DFT results

- hexagonal LiTaO2 (P63/mmc, no. 194): DFT-r2SCAN (remark: without LO-TO splitting) highest phonon wavenumber at q = 0 (without LO–TO splitting) 706 cm^-1